DFT results

Q: What does r2SCAN meta-GGA give for SrHoCuS₃ (Cmcm)?
A: The dNN(Cu–S) is 2.32 Å, the dNN(Ho–S) is 2.72 Å and the dNN(Sr–S) is 2.98 Å.

Task: estimate the r2SCAN meta-GGA result for Ca₃SnH₂ (Cmcm).
Answer: dNN(Ca–H) 2.23 Å and dNN(Ca–Sn) 3.31 Å

Task: estimate the r2SCAN meta-GGA result for La3BeScS7 (P63).
Answer: dNN(Be–S) 2.13 Å, dNN(Sc–S) 2.56 Å and dNN(La–S) 2.78 Å

Task: estimate the r2SCAN meta-GGA result for Sr2Mn2Cu15 (R-3m).
Answer: Mn–Mn nearest-neighbor distance 2.44 Å, Cu–Cu nearest-neighbor distance 2.48 Å and dNN(Sr–Cu) 3.10 Å

Q: What does r2SCAN meta-GGA give for PdPtCu₂ (Fm-3m)?
A: The dNN(Pd–Cu) is 2.59 Å and the dNN(Pt–Cu) is 2.59 Å.

Task: estimate the r2SCAN meta-GGA result for AgBi(SO4)2 (R-3).
Answer: dNN(S–O) 1.44 Å, dNN(Bi–O) 2.38 Å and dNN(Ag–O) 2.78 Å

Task: estimate the r2SCAN meta-GGA result for Ba₁₁Sr₄ (P4₂/mnm).
Answer: Ba–Ba nearest-neighbor distance 4.02 Å, Sr–Sr nearest-neighbor distance 4.15 Å and dNN(Ba–Sr) 4.30 Å

Q: What does r2SCAN meta-GGA give for La₈Zn (I4/mmm)?
A: The dNN(La–Zn) is 3.38 Å and the La–La nearest-neighbor distance is 3.49 Å.

Q: What does r2SCAN meta-GGA give for Sr₂Ir₄SnAs₃ (P-4m2)?
A: The dNN(Ir–As) is 2.44 Å, the dNN(Ir–Sn) is 2.59 Å and the dNN(Sr–As) is 3.27 Å.

Task: estimate the r2SCAN+U result for iron(II,III) oxide (P2/m).
Answer: dNN(Fe–O) 1.88 Å

Task: estimate the r2SCAN meta-GGA result for lutetium titanate (P2₁).
Answer: dNN(Ti–O) 1.77 Å and dNN(Lu–O) 2.17 Å

Task: estimate the r2SCAN+rVV10 result for K₂ZnSnTe₄ (I-42m).
Answer: dNN(Zn–Te) 2.71 Å, dNN(Sn–Te) 2.77 Å and K–K nearest-neighbor distance 3.55 Å

Task: estimate the r2SCAN meta-GGA result for BaYCuS₃ (Cmcm).
Answer: dNN(Cu–S) 2.33 Å, dNN(Y–S) 2.71 Å and dNN(Ba–S) 3.14 Å

Task: estimate the r2SCAN meta-GGA result for LuPdSn (P-62m).
Answer: dNN(Pd–Sn) 2.76 Å and dNN(Lu–Pd) 2.99 Å

Q: What does r2SCAN+rVV10 give for Bi2Te2S (R3m)?
A: The dNN(Bi–S) is 2.79 Å and the dNN(Bi–Te) is 3.03 Å.

Q: What does r2SCAN+rVV10 give for Tl₂AgUS₄ (P2/m)?
A: The dNN(U–S) is 2.54 Å, the dNN(Ag–S) is 2.66 Å and the dNN(Tl–S) is 3.11 Å.

Q: What does r2SCAN meta-GGA give for Ti₅MnIr₄ (P4/mmm)?
A: The dNN(Ti–Mn) is 2.54 Å and the dNN(Ti–Ir) is 2.66 Å.

Task: estimate the r2SCAN+rVV10 result for InTaCl₆ (R-3m).
Answer: dNN(Ta–Cl) 2.35 Å and dNN(In–Cl) 3.43 Å

Q: What does r2SCAN meta-GGA give for Cs₅InPb₈ (R-3m)?
A: The Pb–Pb nearest-neighbor distance is 3.03 Å, the dNN(In–Pb) is 3.15 Å and the dNN(Cs–Pb) is 3.83 Å.

Q: What does r2SCAN meta-GGA give for Fe₅Si (P-3m1)?
A: The Fe–Fe nearest-neighbor distance is 2.43 Å and the dNN(Fe–Si) is 2.47 Å.

Task: estimate the r2SCAN+rVV10 result for Ga₂BiSb (I-42d).
Answer: dNN(Ga–Sb) 2.65 Å and dNN(Ga–Bi) 2.73 Å

Task: estimate the r2SCAN meta-GGA result for Hf₂PtAg₃ (P4mm).
Answer: dNN(Hf–Pt) 2.79 Å, dNN(Hf–Ag) 2.80 Å and Ag–Ag nearest-neighbor distance 2.84 Å

Q: What does r2SCAN meta-GGA give for Sr2Cu3ZnSn4 (P-4m2)?
A: The dNN(Cu–Sn) is 2.59 Å, the dNN(Zn–Sn) is 2.69 Å and the dNN(Sr–Sn) is 3.43 Å.

Task: estimate the r2SCAN meta-GGA result for Ba3Sr2Ca3 (Immm).
Answer: dNN(Sr–Ca) 4.03 Å and dNN(Ba–Ca) 4.12 Å